DFT results

Formula, Space group, Case, Theory, Result, observed
Nb₃S₆Ti, P6₃22, -, DFT (r2SCAN), ρ_calc 4.73 g cm⁻³; decomposition energy (negative if stable) -38 meV per atom; atomisation energy per atom 5.64 eV atom⁻¹; DOS(EF) 0.04 per eV per atom, -
Fe₂(C₂O₄)(HPO₄)₂·2H₂O, P-1, at 300 K, r2SCAN+U+rVV10, median MFP of heat-carrying phonons 25 nm; median group velocity of heat-carrying phonons 2.9 km s⁻¹, -
SrTe, P6₃/mmc, -, r2SCAN+rVV10, mn* parallel to the (001) plane 0.35 mₑ; effective mass of electrons along the crystallographic c axis 0.63 mₑ, -
SrIrIn6, P4/mmm, -, DFT (r2SCAN), unscreened intraband plasma energy 4.92 eV; lowest bare plasma energy over all polarisations 4.40 eV; first (lowest) plasmon energy 11.92 eV; solar absorptivity of the opaque material 38 %; visible light transmittance of a 10 nm film 21 %; width of the hyperbolic frequency range 0.00 eV, -
Ca₂GeIn₃Ir₂, Cm, -, DFT (r2SCAN), average Bader charge of Ca 1.39 e; average Bader charge of Ir -1.52 e; average Bader charge of In 0.12 e; average Bader charge of Ge -0.10 e, -
ClO₄TmW, P-1, at 600 K, DFT (r2SCAN), phonon thermal conductivity (κph) 1.4 W m⁻¹ K⁻¹; isotopically pure κph 1.4 W m⁻¹ K⁻¹; phonon thermal conductivity for a grain size of 100 nm 1.3 W m⁻¹ K⁻¹; lattice thermal diffusivity 0.64 mm²/s; constant-volume heat capacity 2.26 MJ/(m³ K); heat-capacity-weighted mean anharmonic linewidth relative to frequency (%) 6.2, -
LaRh₂Sn₂, P4/nmm, -, PBEsol + spin-orbit coupling, plasma frequency ωp 3.8 eV; rms Fermi velocity 0.42 ×10⁶ m/s; electronic density of states N(EF) for both spin directions 0.69 per eV per atom; electron–phonon mass-enhancement parameter λ 0.62; λtr 0.65; median phonon energy weighted by α_tr²F(ω)/ω 8.2 meV, -
La₂LiSi₂Zn, P-6m2, on the lattice of La2CuZnSi2, DFT-PBEsol, phonon-limited basal-plane resistivity at 300 K 107.9 uOhm cm; ρph(300 K) along c 186.6 uOhm cm; electron-phonon coupling constant λ 0.772; mean free path le of conduction electrons at 300 K 1.926 nm, -
ilmenite O₃SnZn, -, -, hybrid DFT (HSE06), high-frequency dielectric constant 4.00; real part of the refractive index 2.00; n_max − n_min 0.073; sub-bandgap reflectance 0.111; αel 6.80 Å³ per formula unit, -
CuAu-ordered GaAlAs2, P-4m2, at 8 GPa, DFT (r2SCAN), lowest zone-centre optic mode frequency (negative when imaginary) 88.54 cm^-1; directionally averaged lattice thermal conductivity κL at 300 K 48.43 W m⁻¹ K⁻¹; 300 K lattice thermal conductivity (LTC) transverse to the c axis 48.90 W m⁻¹ K⁻¹; average lattice thermal conductivity of the isotopically pure crystal at 300 K 49.18 W m⁻¹ K⁻¹, "Al0.5Ga0.5As (alloy, F-43m) at ambient pressure: thermal conductivity = 11 W/(m K) (alloy)"
Ba2Cu2Cd2S5, C2/m, "Ni substituting for Cu, 1 in 6", DFT-PBEsol, energy of substitution 0.56 eV, -
Sc3TiP4, Cmmm, -, DFT (r2SCAN), density of states at the Fermi energy 0.27 per eV per atom, -